DFT results

Q: What does PBEsol give for the magnesium zinc chloride MgZn3Cl8 [Immm]?
A: The unit-cell volume is 498.2 Å³, the number of formula units Z is 2 and the volume per atom is 20.76 Å³.